DFT results

formula, space group, functional, result
Co5Ag3, Pmm2, EAM (force field), unit cell volume (Z = 1) 108.7 Å³
α-zirconium sulfate, -, r2SCAN+rVV10, unit cell volume (44 atoms) 510.0 Å³; volume per atom 11.59 Å³
Lu3In3Te5Se, Cm, DFT-r2SCAN, unit-cell volume 779.0 Å³; number of atoms in the cell 24
TiAgIn, F-43m, DFT-r2SCAN, cell volume V 249.7 Å³; number of formula units Z 4; volume per atom 20.81 Å³